We ran r2SCAN on NiPd3Sn2 (No. 72) and found that its cell volume V (Z = 4) is 402.2 Å³.